Formula & Symmetry & Case & experiment & Method & Remark & Result \\
\hline
CdCsSmTe$_3$ & Cmcm & - & - & DD-r²SCANH & 4f levels left out & offset of the lowest direct gap above the band gap computed with DD-r²SCANH 0.07 eV \\
MgSO4 & Pnma & O vacancy, site 8d at 0.12 0.07 0.34 & - & r²SCAN with HSE06 band edges & further charges may be stable & zero-phonon line energy E$_{ZPL}$ for capture of an electron by the defect with charge +2 5.76 eV; Franck–Condon shift for electron capture at charge +2 4.48 eV; average phonon energy for electron capture in charge state +2 39 meV; lower-bound Huang-Rhys factor for capture of an electron by the defect with charge +2 114.9; classical barrier for nonradiative electron capture in the +2 charge state 0.09 eV; PL peak position for radiative electron capture by the +2 charge state 1.28 eV \\
Co$_2$TaTi & P4/mmm & - & - & DFT-r2SCAN & - & magnetic Curie temperature 436 K; magnetic transition temperature (MFA) 529 K; paramagnetic Curie–Weiss temperature 529 K; width of the magnon spectrum 330 meV \\
B$_{12}$Cs$_7$H$_{12}$ & R$\bar{3}$m & wavelength: 555, thickness: 200 & - & DFT-r2SCAN & - & a* (CIE 1976 L*a*b*) 11; CIELAB yellow-blue coordinate b* 14; chroma 18; α$_{sol}$ (flat surface) 74 %; visible light transmittance of a film 200 nm thick 10 %; energy width of the hyperbolic regime 0.00 eV \\
PZT 75/25 (Pb$_4$Zr$_3$TiO$_{12}$) & Pm & - & - & DFT-r2SCAN & - & bulk modulus B 126 GPa \\
Ta2V3Mn & R-3m & (01-12) surface, no spin & - & DFT-PBEsol & - & surface energy σ 3.5 J m⁻² \\
AsSSe & P2$_1$ & - & - & DFT-r2SCAN & - & r2SCAN band gap without spin-orbit coupling 1.39 eV \\
K2ScCrO4 & P2/m & - & - & r²SCAN+U & - & electron mass in a direction 14° away from the perpendicular to the b–c plane 1.8 m_e; conduction-band effective mass along b 2.2 m_e; effective mass of electrons at an angle of 14° to the crystallographic c axis 3.0 m_e \\
Fe$_2$Ni$_9$Sn & P4/mmm & - & - & DFT-r2SCAN & - & zz component of the Fe electric-field-gradient tensor in its principal axis system -0.01 ×10²¹ V/m²; zz component of the Sn electric-field-gradient tensor in its principal axis system 2.50 ×10²¹ V/m²; Sn quadrupolar asymmetry parameter η$_Q$ 0.00 \\
C$_2$NbSi & R3m & - & - & r²SCAN+rVV10 & - & formation enthalpy 0.3 eV per atom \\
MgPt$_3$Sb$_4$Sr$_2$ & P$\bar{4}$m2 & - & - & DFT-r2SCAN & - & DOS at the Fermi level (SOC included) 0.27 per eV per atom \\
SrY2O4 & Pnma & Sr vacancy, in the growth that favours it most & - & r²SCAN with HSE06 band edges & further charges may be stable & defect formation energy with E$_F$ halfway between the VBM and CBM -0.08 eV \\
lorenzenite (Na$_2$O$_9$Si$_2$Ti$_2$) & - & - & density 3.44 g/cm³ (lorenzenite, calculated from X-ray cell) & DFT-r2SCAN & - & E_above_hull 0.0 meV atom⁻¹; E$_{coh}$ 6.10 eV per atom; crystal density 3.45 g/cm³ \\
a-Ta-Ti-Si-O (cation ratio Ta:Ti:Si = 58:24:18) & - & - & - & DFT-r2SCAN & a learned potential made the glass & static relative permittivity 17.011 \\
BMnTi & P$\bar{6}$2m & - & - & DFT-r2SCAN & - & interband contribution to ε$_2$ at 0.5 eV 34; interband contribution to ε$_2$ at 0.75 eV 35; interband contribution to ε$_2$ at 1 eV 30; interband contribution to ε$_2$ at 1.25 eV 31; interband contribution to ε$_2$ at 1.5 eV 31; interband contribution to ε$_2$ at 2 eV 23 \\
Cl$_6$MnRa$_2$ & P2$_1$/c & - & - & r²SCAN+U+rVV10 & - & largest phonon frequency in the Brillouin zone 261 cm⁻¹; highest long-wavelength LO phonon frequency ω$_{LO}$ 261 cm⁻¹; DOS-weighted average phonon frequency ω$_{av}$ 132 cm⁻¹; Debye temperature from the first moment of the phonon density of states 254 K; largest phonon band gap 11 cm⁻¹; ZPE 24.6 meV atom⁻¹ \\
CoFe$_{14}$Ga & Cmmm & - & - & r²SCAN with spin–orbit coupling & - & MAE per unit volume 0.39 MJ/m³; magnetic anisotropy energy (MAE) 0.030 meV per magnetic atom; anisotropy field 0.41 T; magnetic hardness parameter κ 0.29; upper limit of the energy product 640 kJ/m³; total spin magnetisation (μ₀M_spin) 2.38 T \\
MoO3 & Pc & - & MoO3 (Pnma): refractive index 2.3 & DFT-r2SCAN & - & RI for light linearly polarised in the direction θ = 39° (from z), φ = 180° (from x) 2.180; index of refraction for b-polarized light 2.404; RI for light linearly polarised in the direction θ = 51° (from z), φ = 0° (from x) 2.426 \\
S$_5$Y$_6$Zn & C2/m & - & - & DFT-r2SCAN & - & spectral reflectance R(λ) at 450 nm 36 %; spectral reflectance R(λ) at 550 nm 48 %; spectral reflectance R(λ) at 633 nm 52 %; spectral reflectance R(λ) at 650 nm 53 % \\
B$_{19}$Br$_5$FN$_{17}$O$_2$Sb$_4$ & P1 & - & - & diffusion Monte Carlo on cohesion (with LDA's fixed nodes, against r²SCAN+rVV10) & - & DMC correction to E$_{coh}$ -0.11 eV per atom \\
As$_7$Cs$_2$Na & P2$_1$/c & - & - & DFT-HSE06 & - & theoretical energy band gap 2.1 eV \\
octachlorotrisilane (Si$_3$Cl$_8$) & F$\bar{4}$3c & - & - & r²SCAN+rVV10 & - & nearest-neighbour bond length d(Si–Cl) 2.02 Å; distance between nearest silicon atoms 2.34 Å \\
Al$_4$O$_8$Si & C2/m & Ti incorporated on the Al sublattice (Ti$_{\mathrm{Al}}$), crystallographic site 4i, (x, y, z) = (0.24, 0, 0.64) & - & r²SCAN with HSE06 band edges & - & photoluminescence linewidth at 300 K for recombination of a valence-band hole with the defect in charge state 0 0.77 eV \\
S$_3$Se$_2$SiY$_6$ & C2/m & - & - & DFT-r2SCAN & - & elastic constant C$_{46}$ 23.4 GPa \\